We ran r2SCAN meta-GGA on BaSO4-type sodium tetrahydroborate and found that its highest phonon frequency is 2469 cm-1, its mean phonon frequency is 985 cm-1, its Debye temperature of the mean phonon frequency is 1889 K, its widest phonon gap is 1083 cm-1, its zero point energy is 183.1 meV/atom and its isochoric specific heat at 298 K is 1.88 J/(g K).
We ran r2SCAN+rVV10 on CuZn2GaTe4 (I-42m) and found that its highest phonon frequency is 216 cm-1, its highest longitudinal phonon frequency at gamma is 216 cm-1, its mean phonon frequency is 131 cm-1, its Debye temperature of the mean phonon frequency is 252 K, its widest phonon gap is 7 cm-1 and its zero point energy is 24.4 meV/atom.